Calculated properties

DFT (r2SCAN) run on Sr3Cu4As4 [P-3m1, #164] finished: E_hull = 46 meV per atom, cohesive energy E_c = 3.70 eV/atom, N(E_F) = 0.42 per eV per atom, γ_band = 10.8 mJ/(mol K²), mass density = 5.72 g/cm³
DFT (r2SCAN) run on MgPtAuZn [I-4m2, #119] finished: E_hull = 50 meV per atom, cohesive energy E_c = 3.64 eV/atom, N(E_F) = 0.38 per eV per atom, γ_band = 3.60 mJ/(mol K²), mass density = 12.92 g/cm³, DFT+SOC formation energy = -0.561 eV/atom
DFT (r2SCAN) run on NbPd3Pt4 [I4/mmm, #139] finished: E_hull = 8 meV per atom, cohesive energy E_c = 5.59 eV/atom, N(E_F) = 0.69 per eV per atom, γ_band = 12.96 mJ/(mol K²), mass density = 16.14 g/cm³, DFT+SOC formation energy = -0.393 eV/atom
DFT (r2SCAN) run on Dy2CuGe6 [Amm2, #38] finished: E_hull = 59 meV per atom, N(E_F) = 0.21 per eV per atom, γ_band = 4.32 mJ/(mol K²), mass density = 7.89 g/cm³
DFT (r2SCAN) run on ScTa2(P2O7)3 [P21/c, #14] finished: E_hull = 15 meV per atom, cohesive energy E_c = 5.99 eV/atom, N(E_F) = 0.13 per eV per atom, γ_band = 9.3 mJ/(mol K²), mass density = 3.74 g/cm³, DFT+SOC formation energy = -2.659 eV/atom
r2SCAN+rVV10 run on RbUSeS [R3m] finished: E_hull = 25 meV per atom, cohesive energy E_c = 4.81 eV/atom, N(E_F) = 0.10 per eV per atom, γ_band = 0.96 mJ/(mol K²), mass density = 6.01 g/cm³, DFT+SOC formation energy = -1.637 eV/atom
DFT (r2SCAN) run on LaFeIn5 [P4/mmm, #123] finished: E_hull = 39 meV per atom, cohesive energy E_c = 3.25 eV/atom, N(E_F) = 0.35 per eV per atom, γ_band = 5.74 mJ/(mol K²), mass density = 7.47 g/cm³
r2SCAN+U run on Cs2BaV3F12 [C2/m, #12] finished: E_hull = 12 meV per atom, N(E_F) = 0.19 per eV per atom, γ_band = 7.9 mJ/(mol K²), mass density = 4.27 g/cm³
DFT (r2SCAN) run on PrFe4P12 [Im-3, #204] finished: E_hull = 16 meV per atom, N(E_F) = 0.37 per eV per atom, γ_band = 15.0 mJ/(mol K²), mass density = 5.16 g/cm³; vs measured: Sommerfeld coefficient 1401 mJ/(mol K²) (filled skutterudite, in 6 T magnetic field, field-induced heavy-fermion state, approximate)
DFT (r2SCAN) run on Ta3VRu4 [Pmmm, #47] finished: E_hull = 61 meV per atom, cohesive energy E_c = 7.07 eV/atom, N(E_F) = 0.66 per eV per atom, γ_band = 12.56 mJ/(mol K²), mass density = 13.52 g/cm³, DFT+SOC formation energy = -0.358 eV/atom
DFT (r2SCAN) run on Zr9Nb4O3 [P63/mmc] finished: E_hull = 0.0 meV per atom, cohesive energy E_c = 6.48 eV/atom, N(E_F) = 0.58 per eV per atom, γ_band = 22.1 mJ/(mol K²), mass density = 7.18 g/cm³
DFT (r2SCAN) run on La3Cu2Ge3 [Cmcm, #63] finished: E_hull = 65 meV per atom, cohesive energy E_c = 4.64 eV/atom, N(E_F) = 0.77 per eV per atom, γ_band = 14.56 mJ/(mol K²), mass density = 6.78 g/cm³